DFT results

| Compound | Space group | Case | lab value | Method | Remark | Result |
|---|---|---|---|---|---|---|
| α-cristobalite silica (SiO2) | - | - | linear thermal expansion coefficient = 12.5 10⁻⁶/K (α-cristobalite, 293 to 373 K), linear thermal expansion coefficient = 52.7 10⁻⁶/K (low cristobalite, along c, 301 to 491 K), heat capacity = 10.56 cal/(mol K) (cristobalite (low-temperature form), 298 K), standard entropy = 43.4 J/(mol K) (α-cristobalite, 298 K); SiO2 (quartz, P3121): Grüneisen parameter = 0.71 (298 K) | PBEsol | - | direction-averaged CLTE at 300 K 29.50 ppm/°C; CTE perpendicular to c at 300 K 21.40 ppm/°C; linear thermal expansion coefficient parallel to the c axis at 300 K 45.70 ppm/°C; mean Gruneisen parameter ⟨γ⟩ (300 K) 0.655; C$_p$ at 300 K 46.17 J/(mol K); S_298.15 47.61 J/(mol K) |
| orthorhombic Al$_2$GaRh$_5$ | Pbam, orthorhombic | - | - | r²SCAN | - | E_above_hull 25 meV atom⁻¹; cohesive energy (E$_{coh}$) 5.39 eV atom⁻¹; DOS at the Fermi level 0.56 per eV per atom; bare Sommerfeld coefficient 10.56 mJ/(mol K²); D$_{calc}$ 9.77 g cm⁻³ |
| Gd2VO4(AsO4) | I-4m2 | - | - | r²SCAN | - | molar heat capacity at constant volume at 50 K 38 J/(mol K); molar heat capacity at constant volume at 100 K 104 J/(mol K); molar heat capacity at constant volume at 200 K 182 J/(mol K); molar heat capacity at constant volume at 298 K 223 J/(mol K); molar heat capacity at constant volume at 600 K 272 J/(mol K); molar heat capacity at constant volume at 1000 K 289 J/(mol K) |
| cubic InTi$_3$ | Fm-3m, cubic | (110) facet, t$_{film}$ = 9.3 Å | - | PBEsol+DMFT | - | linear specific heat coefficient γ 21.580 mJ/(mol K²) |
| hexagonal Nb$_2$SrBa$_3$O$_9$ | P6$_3$/m, hexagonal | - | - | r²SCAN | - | molar heat capacity at constant volume at 50 K 86 J/(mol K); molar heat capacity at constant volume at 100 K 168 J/(mol K); molar heat capacity at constant volume at 200 K 262 J/(mol K); molar heat capacity at constant volume at 298 K 308 J/(mol K); molar heat capacity at constant volume at 600 K 354 J/(mol K); molar heat capacity at constant volume at 1000 K 366 J/(mol K) |
| tetragonal MoTa$_2$ | P4/mmm, tetragonal | - | - | PBEsol+DMFT | - | linear specific heat coefficient γ 6.834 mJ/(mol K²) |
| tetragonal Pt$_5$Ru | P4/mmm, tetragonal | - | - | r²SCAN | - | E_above_hull 6 meV atom⁻¹; cohesive energy (E$_{coh}$) 5.79 eV atom⁻¹; DOS at the Fermi level 1.33 per eV per atom; bare Sommerfeld coefficient 18.84 mJ/(mol K²); D$_{calc}$ 19.89 g cm⁻³; heat of formation with spin-orbit effects included -0.003 eV atom⁻¹ |
| rhombohedral AlCo$_5$O$_8$ | R-3m, rhombohedral | - | - | r2SCAN+U | - | molar heat capacity at constant volume at 50 K 14 J/(mol K); molar heat capacity at constant volume at 100 K 63 J/(mol K); molar heat capacity at constant volume at 200 K 169 J/(mol K); molar heat capacity at constant volume at 298 K 239 J/(mol K); molar heat capacity at constant volume at 600 K 315 J/(mol K); molar heat capacity at constant volume at 1000 K 336 J/(mol K) |
| Ca5In4Al | P4/mmm | - | - | r²SCAN | - | E_above_hull 32 meV atom⁻¹; cohesive energy (E$_{coh}$) 2.86 eV atom⁻¹; DOS at the Fermi level 0.43 per eV per atom; bare Sommerfeld coefficient 10.2 mJ/(mol K²); D$_{calc}$ 4.11 g cm⁻³ |
| cubic ordered Na$_{0.25}$Li$_{2.75}$P | Pm-3m, cubic | - | - | r2SCAN+rVV10, quasi-harmonic to first order, at constant pressure, with the electrons' part, if any | - | constant-pressure heat capacity C$_p$ at 300 K computed with the r2SCAN functional 90.0 J/(mol K) |
| glassy B20.3Si19.5O42.2N18.1 | - | - | - | r2SCAN+rVV10 | a learned potential made the glass | vibrational contribution to the entropy at 300 K 1.42 k_B per atom; zero point energy E$_{ZP}$ 121 meV atom⁻¹ |
| rhombohedral Mn$_3$YBa$_4$O$_{12}$ | R-3m, rhombohedral | - | - | r²SCAN | - | E_above_hull 21 meV atom⁻¹; cohesive energy (E$_{coh}$) 5.56 eV atom⁻¹; DOS at the Fermi level 0.30 per eV per atom; bare Sommerfeld coefficient 14.0 mJ/(mol K²); D$_{calc}$ 6.00 g cm⁻³ |
| orthorhombic ordered TiCl$_{1.5}$Br$_{1.5}$ | Amm2, orthorhombic | - | - | PBEsol+DMFT | - | linear specific heat coefficient γ 17.192 mJ/(mol K²) |
| solid FeZn$_{13}$ | - | - | - | r²SCAN | - | (V$_{compound}$ − V$_{elements}$)/V$_{elements}$ -1.12 %; enthalpy of formation from the elements -12.7 kJ/mol; energy relative to competing phases -12.7 kJ/mol |
| orthorhombic PtPr | Cmcm, orthorhombic | - | formation enthalpy = -206.9 kJ/mol, or -1.072 eV/atom (298 K, high temperature calorimetry) | r²SCAN | 4f levels left out | E_above_hull 5 meV atom⁻¹; DOS at the Fermi level 0.64 per eV per atom; bare Sommerfeld coefficient 3.04 mJ/(mol K²); D$_{calc}$ 11.31 g cm⁻³; heat of formation with spin-orbit effects included -1.188 eV atom⁻¹ |
| W3Cr | Fm-3m | - | - | r²SCAN | - | E_above_hull 123 meV atom⁻¹; cohesive energy (E$_{coh}$) 6.72 eV atom⁻¹; DOS at the Fermi level 0.33 per eV per atom; bare Sommerfeld coefficient 3.16 mJ/(mol K²); D$_{calc}$ 16.82 g cm⁻³; heat of formation with spin-orbit effects included 0.134 eV atom⁻¹ |